{"compound": "triclinic ordered LiSrGa0.75Al0.25N2", "space_group": "P1", "method": "r²SCAN+U, at the ground state's structure", "estimated EC − E_5d(Ce³⁺) [eV]": 0.49}
{"compound": "KTlWS4", "space_group": "P21/m", "method": "r²SCAN+rVV10", "conduction-band density-of-states effective mass [m_e]": 1.7, "NC (300 K) [per cm³]": 5.4e+19, "spacing of the two lowest CBs [eV]": 0.17, "hole effective mass [m_e]": 1.3, "hole density-of-states effective mass [m_e]": 2.4, "effective density of states for holes at room temperature [per cm³]": 9.1e+19}
{"compound": "orthorhombic AlInS2Se", "space_group": "Cmc2_1", "system": "+3% isotropic strain within the (010) plane", "method": "DFT (LDA)", "CBM effective mass [m_e]": 0.20}
{"compound": "cubic AlCoMoTi", "space_group": "F-43m", "system": "W incorporated on the Mo sublattice, 1-in-8 replacement", "method": "optB86b-vdW", "remark": "doubtful: it includes the strain energy of another functional's geometry", "substitutional energy [eV]": 0.24}
{"compound": "gamma-YDS", "space_group": "P2_1/c", "system": "Y self-interstitial", "method": "r²SCAN with HSE06 band edges", "remark": "further charges may be stable", "number of unpaired electrons (q = +3)": 0.00, "number of unpaired electrons (q = +2)": 1, "number of unpaired electrons (q = +1)": 0.00, "number of unpaired electrons (q = 0)": 1, "number of unpaired electrons (q = -2)": 1, "number of unpaired electrons (q = -3)": 0.00}
{"compound": "KBaSb", "space_group": "P63/mmc", "method": "hybrid DFT (HSE06)", "calculated minimum vertical band gap [eV]": 0.977}
{"compound": "Mo40Al23Y20Zr17 glass", "method": "DFT (r2SCAN)", "remark": "a learned potential made the glass", "density ρ [g/cm^3]": 6.40}
{"compound": "orthorhombic Co3F8Zn", "space_group": "C222", "method": "r²SCAN+U", "centroid of the Zn-projected phonon DOS [cm⁻¹]": 191, "centroid of the Co-projected phonon DOS [cm⁻¹]": 212, "centroid of the F-projected phonon DOS [cm⁻¹]": 294}
{"compound": "tetragonal CsNa2O4V", "space_group": "I-42m", "method": "PET-MAD-S 1.6 (machine-learned potential)", "Voigt–Reuss–Hill shear modulus [GPa]": 18.48, "Young's modulus E in the Hill approximation [GPa]": 48.89, "elastic stiffness c11 [GPa]": 86.50, "elastic stiffness c12 [GPa]": 36.38, "elastic stiffness c13 [GPa]": 27.38, "elastic stiffness c33 [GPa]": 65.08}
{"compound": "27R-carborundum", "system": "Al incorporated on the C sublattice, Wyckoff position 3a (0, 0, 0.03)", "method": "hybrid DFT (HSE06)", "(3+/1+) transition level above the valence band [eV]": 0.85, "(3+/1+) transition level below the conduction band [eV]": 2.07}
{"compound": "hexagonal CuGeSr", "space_group": "P-6m2", "method": "DFT (r2SCAN)", "absorption cross section per unit volume of a small sphere in water from 400 to 700 nm [μm²/μm³]": 37, "absorption cross section per unit volume of a small sphere in water from 700 to 1350 nm [μm²/μm³]": 3.5}
{"compound": "monoclinic F11NaPdZr2", "space_group": "C2/m", "method": "DFT (r2SCAN)", "mean-field ordering temperature [K]": 14, "TCW [K]": -14, "spin-wave bandwidth [meV]": 3.6, "largest spin-wave velocity [km/s]": 3.8}
{"compound": "hexagonal gallium monotelluride", "method": "HSE06+D3", "E_form [eV per atom]": -0.39, "lab value": "GaTe (C2/m): formation enthalpy -78 kJ/mol, or -0.40421 eV/atom (298 K, calorimetry)"}
{"compound": "Ba2Pb2P2O", "space_group": "I4/mmm", "method": "hybrid DFT (HSE06)", "remark": "without LO-TO splitting", "top zone-centre optical mode [cm⁻¹]": 214}
{"compound": "orthorhombic Cu2GaNi3", "space_group": "Cmmm", "system": "uniaxially strained by +3% along [001], zero transverse strain", "method": "MS0", "DOS within ~0.2 eV of EF [states/eV per atom]": 0.603}
{"compound": "Pm-3m YZn(111) on R-3m SmSI(0001)", "method": "r²SCAN+rVV10", "remark": "this method failed a lab check: work of separation", "work per unit area to separate the interface into two free surfaces [J/m2]": 0.46}
{"compound": "V4Ru5Ir", "space_group": "C2/m", "method": "DFT (r2SCAN)", "real permittivity ε′ at 633 nm": 8.4, "imaginary permittivity ε″ at 633 nm": 53}
{"compound": "triclinic AlMg5", "space_group": "P1", "method": "DFT (r2SCAN)", "real permittivity ε′ at 633 nm": -34, "imaginary permittivity ε″ at 633 nm": 13}
{"compound": "KAgIn2S4", "space_group": "Pma2", "method": "r²SCAN+rVV10", "calculated VBM–CBM gap [eV]": 1.48}
{"compound": "orthorhombic Ba2CsO5Pu", "space_group": "Immm", "method": "r²SCAN+U", "cesium electric field gradient (Vzz) [×10²¹ V/m²]": 16.4, "η of the EFG at Cs": 0.29, "magnitude of e²qQ/h at the Cs site [MHz]": 1.36, "highest nuclear quadrupole resonance frequency of cesium [MHz]": 0.288, "barium electric field gradient (Vzz) [×10²¹ V/m²]": 9.17, "η of the EFG at Ba": 0.41}
{"compound": "orthorhombic BaCdPt", "space_group": "Cmcm", "method": "DFT (PBEsol)", "cell volume per atom [Å3/atom]": 27.4}
{"compound": "tetragonal Al4NiSc2Si2", "space_group": "I4/mmm", "method": "DFT (r2SCAN)", "(ρλ)_max (worst transport axis) [×10⁻¹⁶ Ω m²]": 67.6}
{"compound": "YbI2", "space_group": "Pnnm", "method": "DFT (PBEsol)", "remark": "4f levels left out", "calculated minimum vertical band gap [eV]": 3.403}
{"compound": "tetragonal cuprous phosphate", "space_group": "I-42m", "method": "r²SCAN + spin-orbit coupling", "remark": "The undoped crystal's own electrons and holes change the coefficient by 10 μV/K or more up to 10²¹ per cm³ at 300 K, up to 10²¹ at 600 K and up to 10²¹ at 900 K, and the second set's often at heavier doping and lower temperature too. Those values, of which some even have their sign reversed, hang on the overlap, and on giving electrons and holes the same relaxation time. r2SCAN can close a real gap. HSE06 gives these bands a gap of 1.26 eV", "equilibrium electron-hole pair density of the undoped crystal at room temperature [per cm³]": 2.3e+20, "equilibrium electron-hole pair density of the undoped crystal at 600 K [per cm³]": 3.4e+20, "equilibrium electron-hole pair density of the undoped crystal at 900 K [per cm³]": 4.7e+20}